Simulation summary

Compound  Space group  Case  Method  Remark  Total energy minus that of the P3m1 configuration in which 20% of pairs are unlike [meV atom⁻¹]
Hf2ZrSiC4  P3m1  P3m1 site ordering, fraction of unlike pairs = 40%  rSCAN  doubtful: it includes the strain energy of another functional's geometry  1.625